DFT results

WPt₆Cu (space group P4/mmm, No. 123)
functional: DFT (r2SCAN)
n(W 5d) per atom summed over filled states: 4.8
barycentre of the filled part of the W 5d band referenced to the Fermi energy: -4.08 eV
n(Pt 5d) per atom summed over filled states: 8.9
barycentre of the filled part of the Pt 5d band referenced to the Fermi energy: -3.82 eV
n(Cu 3d) per atom summed over filled states: 9.8
barycentre of the filled part of the Cu 3d band referenced to the Fermi energy: -2.03 eV